First-principles data

In6Rh4Sc3Ti3 (Amm2) by DFT-r2SCAN -> conventional cell volume 596.9 Å³, number of atoms in the cell 32
AlN2Sc (R3m) by DFT (LDA) -> conventional cell volume (hexagonal axes, 12 atoms) 144.4 Å³
Zn3STe2 (C222) by DFT-PBEsol -> unit-cell volume (Z = 4) 591.8 Å³
Ge6Si5Sn (P-4m2) by revPBE -> cell volume 283.5 Å³, number of atoms in the cell 12, volume per atom 23.62 Å³
PbIn2O5 (Cmcm) by DFT-r2SCAN -> cell volume (Z = 4) 478.4 Å³, volume per atom 14.95 Å³
LiCa2AlO4 (I-42m) by MACE-MPA-0 (machine-learned potential) (remark: doubtful: it relaxed to a cell whose proportions differ from the given one's by over 8%) -> volume of the conventional unit cell (16 atoms) 233.4 Å³, volume per atom 14.59 Å³
Zr3HfO8 (Pmmm) by DFT-PBEsol -> volume of the unit cell 129.2 Å³, number of formula units Z 1, volume per atom 10.77 Å³
Bi2Cu3K2Rb (R-3m) by DFT-PBEsol -> cell volume (hexagonal axes) 692.5 Å³, number of atoms in the cell 24
H4NaRb3 (Fmm2) by PET-MAD-S 1.6 (machine-learned potential) -> volume of the conventional unit cell 1532 Å³, number of formula units Z 8
InGa5P6 (Cm) by r2SCAN+D3(BJ)-ATM -> unit cell volume (24 atoms) 502.0 Å³, volume per atom 20.92 Å³
Au5Mo (P-62m) by MACE-MPA-0 (machine-learned potential) -> cell volume 105.3 Å³, number of formula units Z 1
AgAsBaSr (F-43m) by DFT-HSE06 -> cell volume 490.2 Å³, number of formula units Z 4, volume per atom 30.64 Å³
NiPd2 (I4/mmm) by DFT-r2SCAN -> unit-cell volume 81.74 Å³, number of formula units Z 2
Al5As3Sb2 (R3m) by PET-MAD-S 1.6 (machine-learned potential) -> unit cell volume (hexagonal axes) 764.7 Å³, number of formula units Z 3
B4Fe10GaGe (I422) by DFT-PBEsol -> volume of the conventional unit cell 316.9 Å³, number of atoms in the cell 32, volume per atom 9.902 Å³
B2 ZrCo (Pm-3m) by optB86b-vdW (remark: not the ground state) -> unit-cell volume (Z = 1) 31.46 Å³
CaCl2 (Pbca) by DFT-r2SCAN -> unit cell volume 601.4 Å³, number of atoms in the cell 24, volume per atom 25.06 Å³
Y7Mn8SiTe8O48 (P1) by r2SCAN+U -> conventional cell volume 879.8 Å³, number of atoms in the cell 72
Ni2GeO4 (nickel orthogermanate) (Fd-3m) by vdW-DF2 -> unit-cell volume (Z = 8) 610.7 Å³, volume per atom 10.90 Å³
K2NiF4-type Ba2O4Zr by WC -> cell volume V (14 atoms) 233.9 Å³, volume per atom 16.71 Å³
W2MoGeSi5 (Cm) by DFT-PBEsol -> unit cell volume 244.6 Å³, number of formula units Z 2
ZrTa3Si2 (Fmm2) by PET-OMat-S (machine-learned potential) -> unit-cell volume 405.7 Å³, number of formula units Z 4
chalcopyrite zinc tin diphosphide (I-42d) by DFT-PBEsol -> unit cell volume 356.8 Å³, number of atoms in the cell 16
AuPdZr4 (Cmmm) by DFT-r2SCAN -> unit cell volume 247.4 Å³, number of formula units Z 2
CaHfO5Si (C2/c) by DFT-r2SCAN -> unit-cell volume (32 atoms) 405.1 Å³, volume per atom 12.66 Å³
In4N2PAs (Pmm2) by rMS-RPBEl -> volume of the unit cell (Z = 1) 170.1 Å³
Hf2Si (dihafnium silicide) (I4/mcm) by PET-OMat-S (machine-learned potential) -> unit cell volume 224.5 Å³, number of formula units Z 4
VZr2N3 (P-3m1) by DFT-PBEsol (remark: doubtful) -> unit cell volume 64.07 Å³, number of formula units Z 1
KI (potassium iodide) (Fm-3m) by DFT (LDA) -> conventional cell volume 314.0 Å³, number of formula units Z 4
Sc2Te3 (scandium sesquitelluride) (C2/c) by r2SCAN+rVV10 -> unit cell volume 594.2 Å³, number of formula units Z 4
Ni6SbSn (P-6m2) by DFT-HSE06 -> unit-cell volume (Z = 1) 99.64 Å³, volume per atom 12.45 Å³
BrCl4IK2Th (Cm) by DFT-r2SCAN -> unit cell volume (Z = 2) 645.7 Å³